Within PBE, ScNbO4 in P-4m2 is found to have a volume of the conventional unit cell of 65.01 Å³ and a number of formula units Z of 1. Ca2NI in R-3m was studied in SevenNet-0 (machine-learned potential), where its volume of the conventional unit cell (hexagonal axes, 12 atoms) equals 279.9 Å³. Within LDA, NaBa3BiO6 in R-3c is found to have a volume of the conventional unit cell (hexagonal axes, Z = 6) of 1102 Å³. Within PBE, ordered Mg0.5Zn0.5TiO3 in R3 is found to have a volume of the conventional unit cell (hexagonal axes) of 317.8 Å³ and a number of atoms in the cell of 30. ordered ZrTe0.25S0.75 in Pmm2 was studied in HSE06, where its volume of the conventional unit cell equals 152.1 Å³, its number of atoms in the cell equals 8 and its volume per atom equals 19.01 Å³. SnS2 in I-4 was studied in r2SCAN, where its volume of the conventional unit cell equals 1251 Å³ and its number of atoms in the cell equals 30. Within r2SCAN+rVV10, S7O6F30 in R-3 is found to have a volume of the conventional unit cell (hexagonal axes) of 1424 Å³ and a number of atoms in the cell of 129. Within r2SCAN, NbPS in Immm is found to have a volume of the conventional unit cell (12 atoms) of 196.2 Å³. KB5O7(OH)2 in P21/c was studied in r2SCAN+rVV10, where its volume of the conventional unit cell equals 693.6 Å³, its number of formula units Z equals 4 and its volume per atom equals 10.20 Å³. La2AgCu in Amm2 was studied in MACE-MPA-0 (machine-learned potential), where its volume of the conventional unit cell equals 217.1 Å³ and its number of atoms in the cell equals 8. Within SevenNet-l3i5+D3(BJ) (machine-learned potential), Hf2Se3S in P-3m1 is found to have a volume of the conventional unit cell (12 atoms) of 286.4 Å³. Within SevenNet-l3i5+D3(BJ) (machine-learned potential), BaTiO3 in C222_1 is found to have a volume of the conventional unit cell (Z = 12) of 806.9 Å³.